Calculated properties

Calculations on MgIn₂Cl₄ (magnesium indium chloride) (space group C2/m, No. 12) with r2SCAN meta-GGA yield a mean separation ⟨d⟩ between indium and its 7 closest neighbors of 3.330 Å.